Within HISS, tetragonal La₂Rh₄Sb₃Zr (P4̄m2, no. 115) is found to have a DOS near E_F (about ±0.4 eV) of 0.430 states/eV per atom.